First-principles data

When kotulskite (PdTe) is calculated with r2SCAN meta-GGA, the spectral bandwidth of optical hyperbolicity is 0.00 eV, the CIELAB chroma is 13, the L* is 90, the red–green coordinate a* is -6, the CIELAB b* is 11 and the minimum ħω_p over polarizations is 5.18 eV.
When the (101) surface of Hf2Ti2C3 (C2/m) is calculated with r2SCAN meta-GGA, the γ_surf is 2.08 J m⁻².